Computed values

monoclinic C₄Ti₂VZr (space group C2/m, #12) / DFT (LDA) / unit cell volume 162.7 Å³ / number of formula units Z 2 / volume per atom 10.17 Å³
monoclinic FeZr₅ (space group C2/m, #12) / DFT-r2SCAN / unit cell volume (12 atoms) 253.0 Å³
cubic perovskite CaO₃Ti / DFT-r2SCAN / unit cell volume 57.17 Å³ / number of atoms in the cell 5
rhombohedral PbSnTe₂ (space group R-3m, #166) / r2SCAN+rVV10 / unit cell volume (hexagonal axes, Z = 3) 395.9 Å³
hexagonal InO₃Sc (space group P6₃/mmc, #194) / DFT (LDA) / unit cell volume (Z = 2) 124.6 Å³ / volume per atom 12.46 Å³
monoclinic ordered Hf₀.₅Ti₀.₅Si (space group P2₁/m, #11) / PBEsol+D3(BJ) / unit cell volume 121.1 Å³ / number of atoms in the cell 8 / volume per atom 15.13 Å³
monoclinic K₄O₄Th (space group C2/m, #12) / DFT-r2SCAN / unit cell volume (Z = 2) 375.7 Å³ / volume per atom 20.87 Å³
trigonal AuSbTe₂ (space group P3m1, #156) / DFT-PBE / unit cell volume (Z = 1) 148.4 Å³